formula & space group & case & functional & remark & result \\
\hline
BaUSi2O8 & Cmcm & electrons & HSE06+SOC & The electrons are so heavy that they may hop rather than move in bands, which the calculation assumes & peak τ-scaled power factor σS²/τ at 300 K 0.28 ×10¹⁰ W/(m K² s); peak τ-scaled power factor σS²/τ at 600 K 0.34 ×10¹⁰ W/(m K² s); peak τ-scaled power factor σS²/τ at 900 K 0.47 ×10¹⁰ W/(m K² s) \\
Y2CoZn2 & C2/m & - & DFT-r2SCAN & - & density of states at the Fermi energy 0.63 per eV per atom \\
ScKTe2 & P-42_1m & - & MS-B86bl & - & mean atomic volume 36.9 A^3/atom \\
Cs4OAt2 & I4/mmm & - & r²SCAN+rVV10 & - & calculated smallest valence-to-conduction band separation at the same k-point 0.97 eV; calculated Eg (with SOC) 0.96 eV; calculated Eg^dir (with SOC) 0.96 eV \\
BaHgNiF6 & P-31c & - & r²SCAN+U shifted to the HSE06 gap & - & direct absorption onset at α = 1 μm⁻¹ 4.75 eV; calculated absorption threshold measured from the band-gap energy 0.55 eV; direct absorption onset at α = 10 μm⁻¹ 6.25 eV; optical absorption coefficient for vertical transitions at a wavelength of 589 nm 0.00 per μm; photovoltaic efficiency limit of a 0.5 μm film from direct optical transitions 0.0 % \\
Cs2K3CuAs2 & P63/mmc & - & DFT-HSE06 & - & calculated energy gap 0.88 eV \\
ternary skutterudite Rh2Ge3Se3 & - & V_Rh, 18f site at (0.0, 0.5, 0.25) & r²SCAN with HSE06 band edges & - & emission bandwidth at 300 K for electron capture by a center of charge -1 0.19 eV \\
B6P & R-3m & (01-12) face, B termination above 2 B & DFT-r2SCAN & - & energy of filled surface states above the top of the valence band 0.45 eV; half the trace of the surface stress tensor (tensile positive) -0.8 N/m \\